Within PBEsol+DMFT, PdFeBaP2 (#22) is found to have an electronic heat capacity coefficient γ of 34.790 mJ/(mol K²). Within PBEsol+DMFT, Ga2Mn4VTa (#139) is found to have an electronic heat capacity coefficient γ of 125.76 mJ/(mol K²). Within PBEsol+DMFT, Ta2VPt (P4/mmm) is found to have an electronic heat capacity coefficient γ of 10.112 mJ/(mol K²). Within PBEsol+DMFT, Zr4GaCo (I422) is found to have an electronic heat capacity coefficient γ of 13.914 mJ/(mol K²).